DFT results

Q: What does r2SCAN meta-GGA give for substitutional phosphorus adjacent to substitutional boron in C (carbon) (#227)?
A: The ΔE relative to the closest pair (lowest found, q = 0, d = 2.52 Å) is -0.27 eV, the ΔE relative to the closest pair (lowest found, q = 0, d = 2.95 Å) is -0.04 eV and the ΔE relative to the closest pair (lowest found, q = 0, d = 3.56 Å) is 0.13 eV.

Task: estimate the r2SCAN meta-GGA result for substitutional tin adjacent to substitutional gallium in diamond-cubic germanium (#227).
Answer: ΔE relative to the closest pair (lowest found, q = -1, d = 4.01 Å) -0.08 eV, ΔE relative to the closest pair (lowest found, q = -1, d = 4.71 Å) -0.10 eV and ΔE relative to the closest pair (lowest found, q = -1, d = 5.68 Å) -0.09 eV

Task: estimate the r2SCAN meta-GGA result for a vacant oxygen site adjacent to a substitutional copper impurity at the zinc site in wurtzite zinc oxide (#186).
Answer: ΔE relative to the closest pair (lowest found, q = +1, d = 3.23 Å) 0.69 eV, ΔE relative to the closest pair (lowest found, q = +1, d = 3.79 Å) 0.92 eV and ΔE relative to the closest pair (lowest found, q = +1, d = 4.57 Å) 0.92 eV

Task: estimate the r2SCAN meta-GGA result for a substitutional oxygen impurity at the arsenic site adjacent to a substitutional beryllium impurity at the gallium site in ZB gallium arsenide.
Answer: ΔE relative to the closest pair (lowest found, q = 0, d = 4.7 Å) 0.37 eV

Q: What does r2SCAN meta-GGA give for N on C's site next to a vacancy of C in 4H-SiC (P63mc)?
A: The ΔE relative to the closest pair (lowest found, q = +1, d = 4.35 Å) is 0.09 eV and the ΔE relative to the closest pair (lowest found, q = +1, d = 4.36 Å) is 0.12 eV.

Task: estimate the r2SCAN meta-GGA result for a substitutional tin impurity at the gallium site adjacent to a substitutional nitrogen impurity at the oxygen site in beta-gallium oxide.
Answer: ΔE relative to the closest pair (lowest found, q = 0, d = 3.64 Å) 0.34 eV

Q: What does r2SCAN meta-GGA give for a substitutional silicon impurity at the arsenic site adjacent to a substitutional carbon impurity at the arsenic site in c-boron arsenide?
A: The ΔE relative to the closest pair (lowest found, q = -2, d = 4.78 Å) is -0.17 eV.

Q: What does r2SCAN meta-GGA give for a substitutional nitrogen impurity at the oxygen site adjacent to a substitutional fluorine impurity at the oxygen site in theta-alumina?
A: The ΔE relative to the closest pair (lowest found, q = 0, d = 3.86 Å) is 0.26 eV and the ΔE relative to the closest pair (lowest found, q = 0, d = 4.24 Å) is 0.48 eV.